DFT-HSE06 gives tetragonal CuLu₂O₄ [I4/mmm, no. 139] (remark: with a line 81% as strong at 206 cm⁻¹) a frequency of the strongest Raman line in HSE06 of 550 cm⁻¹.
LAK gives rhombohedral Zn₂CdMg₂Se₅ [R3m, no. 160] (remark: doubtful: it includes the strain energy of another functional's geometry) a formation energy of -1.08 eV per atom.
r2SCAN+U predicts that monoclinic FePbO₄ [P2/c, no. 13] has a gap slope with pressure of 7.4 meV/GPa, a calculated gap slope with log volume of -1.09 eV, a calculated least direct gap slope with log volume of -1.81 eV, a log moment slope with log volume of 0.31 and a hydrostatic bulk modulus of 148 GPa.
DFT-r2SCAN predicts that tetragonal ZnMnZr₂ [P4/mmm, no. 123] has a magnetic moment of 0.46 μB per atom.
r2SCAN+U predicts that monoclinic V₃MnO₈ [Cm, no. 8] (at a temperature of 300 K) has a lattice thermal conductivity within one 100 nm grain (a) of 3.1 W/(m K), a lattice thermal conductivity within one 100 nm grain (b) of 4.4 W/(m K) and a lattice thermal conductivity within one 100 nm grain (c) of 2.2 W/(m K).
DFT-HSE06 predicts that monoclinic C₂H₁₀Li₂N₂O₈S₂ [C2/c, no. 15] has a calculated band gap of 7.81 eV.
r2SCAN+rVV10 shifted to the HSE06 gap predicts that monoclinic SnSc₂Te₄ [C2/m, no. 12] has a calculated onset above band gap of 0.70 eV, an onset of direct absorption at 10 per μm of 1.86 eV, a direct absorption at 589 nm of 27 per μm and an efficiency of an ideal solar cell 0.5 μm thick by direct absorption of 5.0 %.
DFT-r2SCAN gives a (105)-oriented tetragonal ZnLa₂O₂ surface [I4/mmm, no. 139] a surface energy of 0.71 J/m².
DFT-r2SCAN predicts that orthorhombic GaTi₄N₂ [Cmcm, no. 63] has an electron phonon coupling lambda of 0.31, a three lowest branches share of lambda of 16 %, a superconducting temperature of 0.00 K, a superconducting temperature anisotropic of 0.00 K, a Sommerfeld coefficient with phonon enhancement of 9.8 mJ/(K² mol of formula units) and a states of both spins at Fermi level of 0.45 per eV per atom.
DFT-r2SCAN predicts that tetragonal In₃Mg₄ [I4/mmm, no. 139] has an electrons per atom (filled shells, In 5s) of 1.5, a band centre from the Fermi level (filled shells, In 5s) of -5.32 eV, an electrons per atom (filled shells, In 5p) of 2.8 and a band centre from the Fermi level (filled shells, In 5p) of -2.86 eV.
r2SCAN+U+rVV10 predicts that triclinic MoSn₂F₈ [P1̄, no. 2] has a formation energy of -2.57 eV per atom.
PET-OMAD-S (machine-learned potential) gives CaLaSi2 [Cmcm] a formation energy of -0.69 eV per atom.
DFT-PBEsol predicts that rhombohedral ZnHg₃Se₂Te₂ [R3m, no. 160] has a lowest optical phonon at the zone centre (negative if imaginary) of 17.14 cm⁻¹.
r2SCAN+rVV10 predicts that monoclinic BiYSe₃ [P2₁/m, no. 11] (at a temperature of 300 K) has a median speed (heat carriers along the worst direction) of 0.92 km/s and a median lifetime (heat carriers along the worst direction) of 42 ps.
DFT-HSE06 gives tetragonal InRb₄AsCl₁₂ [P4/mmm, no. 123] a calculated band gap with spin-orbit coupling of 1.58 eV.
DFT-r2SCAN predicts that Sr2ScAlO5 [Ima2] has an electron mass (along a) of 0.48 m_e, an electron mass (along b) of 0.61 m_e and an electron mass (along c) of 0.64 m_e.
r2SCAN+U gives monoclinic K₅Ce₂(SO₄)₆·H₂O [Cc, no. 9] an electrons per atom (filled shells, K 3p) of 6.0, a band centre from the Fermi level (filled shells, K 3p) of -11.77 eV, an electrons per atom (filled shells, Ce 5d) of 1.2, a band centre from the Fermi level (filled shells, Ce 5d) of -5.23 eV and an electrons per atom (filled shells, Ce 4f) of 0.8.
DFT-r2SCAN gives Ti4GaGe7 [I-4m2] an interband ε2 (3 eV) of 23 and an interband ε2 (5 eV) of 15.
HSE06 with spin–orbit coupling gives holes in weberite-type La3TaO7 [Cmcm] a Seebeck coefficient at 300 K (doping 1e+18 per cm³) of 637 μV/K, a Seebeck coefficient at 300 K (doping 1e+19 per cm³) of 439 μV/K, a Seebeck coefficient at 300 K (doping 1e+20 per cm³) of 243 μV/K and a Seebeck coefficient at 300 K (doping 1e+21 per cm³) of 79 μV/K.
DFT-r2SCAN predicts that orthorhombic Np₂CoNaS₄ [Cmcm, no. 63] has a mean Bader basin volume (Na) of 10.8 Å³, a mean Bader basin volume (Co) of 13.7 Å³, a mean Bader basin volume (Np) of 20.6 Å³ and a mean Bader basin volume (S) of 29.8 Å³.
r2SCAN+rVV10 gives a-Pb-Te-O (cation ratio Pb:Te = 48:52) (remark: a learned potential made the glass) a mean Born charge (O) of -2.22 e, a mean Born charge (Pb) of 3.09 e and a mean Born charge (Te) of 3.65 e.
DFT-r2SCAN predicts that orthorhombic SnGaInY [Pmmm, no. 47] has an electrons per atom (filled shells, Ga 4s) of 1.3, a band centre from the Fermi level (filled shells, Ga 4s) of -5.54 eV, an electrons per atom (filled shells, Ga 4p) of 1.9, a band centre from the Fermi level (filled shells, Ga 4p) of -3.06 eV, an electrons per atom (filled shells, Sn 5s) of 1.3 and a band centre from the Fermi level (filled shells, Sn 5s) of -7.40 eV.
DFT-r2SCAN predicts that orthorhombic Ni₃Nb₄Ge₇ [F222, no. 22] has a calculated band gap of 0.00 eV.
rev-vdW-DF2 predicts that monoclinic ZnTa₂Cl₆ [C2/m, no. 12] (remark: doubtful: the average over energy may be far from the value at the Fermi level itself, and can even change the other way) has a density of states within about 0.4 eV of the Fermi level of 0.310 states/eV per atom.